Simulation summary

compound  space group  system  method  remark  result  lab value
KLi₆BiO₆  R-3m  -  HSE06+BSE  -  binding energy E_bind of the lowest momentum-direct exciton 0.999 eV  -
NaLuO₂  R3m  with the lattice vectors of NaScO₂  HSE06+BSE  doubtful  binding energy E_bind of the lowest momentum-direct exciton 0.758 eV; lowest bright exciton energy 5.309 eV; n(589 nm) with excitonic effects 2.001  -
ScO₂  C2/m  under uniaxial strain of +1.5% in the [100] direction  HSE06+BSE  -  binding energy E_bind of the lowest momentum-direct exciton 0.748 eV; lowest bright exciton energy 4.612 eV; n(589 nm) with excitonic effects 2.172  -
C₃BrN  P2₁/m  at 2 GPa  HSE06+BSE  -  binding energy E_bind of the lowest momentum-direct exciton 1.950 eV; n(589 nm) with excitonic effects 2.130  -
thortveitite-type Mg₂As₂O₇  C2/m  under uniaxial strain of -1% in the [010] direction  HSE06+BSE  -  binding energy E_bind of the lowest momentum-direct exciton 0.763 eV; lowest bright exciton energy 4.652 eV; photon energy at which the absorption coefficient reaches 10 μm⁻¹ 4.520 eV; reflectance at 589 nm 8.656 %; real refractive index (589 nm) 1.834  -
BaCO₃  R32  with the lattice vectors of SrCO₃  HSE06+BSE  -  binding energy E_bind of the lowest momentum-direct exciton 2.304 eV; n(589 nm) with excitonic effects 1.782  unstrained BaCO3 (aragonite type, Pnma): refractive index 1.62 (average over the principal directions)
CsHO  Cmc2₁  -  HSE06+BSE  -  binding energy E_bind of the lowest momentum-direct exciton 0.642 eV; n(589 nm) with excitonic effects 1.789  -
Ba₃MoO₆  C2/m  -  HSE06+BSE  -  binding energy E_bind of the lowest momentum-direct exciton 1.256 eV; lowest bright exciton energy 3.002 eV  -
Rb3ClBr2  P-3m1  -  HSE06+BSE  -  binding energy E_bind of the lowest momentum-direct exciton 1.116 eV; lowest bright exciton energy 4.366 eV; n(589 nm) with excitonic effects 1.732  -
HfMo2O8  P-3m1  -1.2% biaxial strain in the (0001) plane  HSE06+BSE  -  binding energy E_bind of the lowest momentum-direct exciton 1.427 eV; lowest bright exciton energy 3.636 eV; n(589 nm) with excitonic effects 2.036  -
Na₂AlH₅  P4/mmm  -  HSE06+BSE  -  binding energy E_bind of the lowest momentum-direct exciton 0.685 eV  -
K₂NaLaF₆  I4/m  (001) in-plane biaxial strain of -1.5%  HSE06+BSE  doubtful  binding energy E_bind of the lowest momentum-direct exciton 2.801 eV; lowest bright exciton energy 6.513 eV; n(589 nm) with excitonic effects 1.482  -
Sr₂Ta₂O₇  C2/m  -  G0W0+BSE  -  binding energy E_bind of the lowest momentum-direct exciton 1.846 eV; lowest bright exciton energy 5.114 eV; n(589 nm) with excitonic effects 1.811  -
KCaBr3  Cmcm  -1.5% biaxial strain in the (001) plane  HSE06+BSE  -  binding energy E_bind of the lowest momentum-direct exciton 0.785 eV; lowest bright exciton energy 4.917 eV; n(589 nm) with excitonic effects 1.915  -
Na₂AlF₅  Immm  -  HSE06+BSE  -  binding energy E_bind of the lowest momentum-direct exciton 2.090 eV; lowest bright exciton energy 7.057 eV; n(589 nm) with excitonic effects 1.364  -
ordered Si₀.₇₅Ge₀.₂₅O₂  P1  -  HSE06+BSE  -  binding energy E_bind of the lowest momentum-direct exciton 1.632 eV; lowest bright exciton energy 5.734 eV; n(589 nm) with excitonic effects 1.563  -
Li₂ScO₆I  R-3  at 8 GPa  HSE06+BSE  -  binding energy E_bind of the lowest momentum-direct exciton 1.312 eV; lowest bright exciton energy 4.492 eV; n(589 nm) with excitonic effects 2.066  -
Ca₂MgO₃  P-3m1  -  G0W0+BSE  -  binding energy E_bind of the lowest momentum-direct exciton 0.869 eV; n(589 nm) with excitonic effects 1.870  -
GaNbO₄  Pnc2  -  HSE06+BSE  -  binding energy E_bind of the lowest momentum-direct exciton 0.598 eV; lowest bright exciton energy 4.186 eV; n(589 nm) with excitonic effects 2.383  -
H₅NBr₂  Imm2  -  HSE06+BSE  -  binding energy E_bind of the lowest momentum-direct exciton 0.951 eV; lowest bright exciton energy 4.789 eV; n(589 nm) with excitonic effects 1.827  -
InGaWO₆  P-31c  uniaxial ε_[0001] = -1.5%, ε⊥ = 0  HSE06+BSE  -  binding energy E_bind of the lowest momentum-direct exciton 0.633 eV; lowest bright exciton energy 3.754 eV; n(589 nm) with excitonic effects 2.382  -
ScCa₂TaO₆  Fm-3m  with the lattice vectors of ScPb₂TaO₆  HSE06+BSE  -  binding energy E_bind of the lowest momentum-direct exciton 0.478 eV; n(589 nm) with excitonic effects 2.223  -
CuAgB₂C₈N₈  F-43m  -  G0W0+BSE  -  binding energy E_bind of the lowest momentum-direct exciton 1.726 eV; lowest bright exciton energy 3.539 eV; photon energy at which the absorption coefficient reaches 10 μm⁻¹ 3.532 eV; reflectance at 589 nm 7.585 %; real refractive index (589 nm) 1.760  -
Ba₂MgS₂Br₂  I4/mmm  (100) in-plane biaxial strain of -2%  HSE06+BSE  -  binding energy E_bind of the lowest momentum-direct exciton 0.476 eV; n(589 nm) with excitonic effects 2.189  -